Computed values

formula & symmetry & system & functional & computed bandgap energy [eV] & expt. \\
\hline
trigonal Cd3Te2S & P3m1 & - & HSE & 0.99 & - \\
Ti2AlC MAX phase & P63/mmc & +4.5% biaxial strain in the (10-10) plane, other dimensions held & HSE03 & 0.00 & unstrained Ti2AlC (MAX phase, P63/mmc): band gap 0 eV (a metal, no gap) \\
rhombohedral Zn2In2O5 & R3m & - & HSE & 2.46 & Zn2In2O5 (phase not stated): band gap 2.9 eV (3.6e+20 carriers per cm³) \\
C6H10AuCl & P41 & - & HSE & 4.66 & - \\
monoclinic C6H8N2O4 & P21/c & - & HSE & 2.83 & - \\
tetragonal PtInPb & P4/nmm & with the lattice vectors of PtAlIn & HSE12+SOC & 0.00 & - \\
LuB2C & Pbam & (100) surface, 13.3 Å film & vdW-DF-C09 & 0.00 & - \\
Rb3KN4F2 & Cm & - & r²SCAN & 0.00 & - \\
CaLa2Sn2 & P4/mbm & - & HSE & 0.00 & - \\
orthorhombic Sn2SeTe & Pmn21 & - & HSE & 0.79 & - \\
monoclinic In(NH3)2F3 & C2/m & - & HSE & 6.18 & - \\
Na3Ba2B6O12F & P63/m & - & HSE & 6.44 & - \\